Task: estimate the r²SCAN+rVV10 result for TlPb2LaSe4 (P2/m).
Answer: cell volume per atom 29.8 Å³ per atom